Computed values

PBE+U run on MnCoAs2O7 (space group C2) finished: cell volume (22 atoms) = 280.5 Å³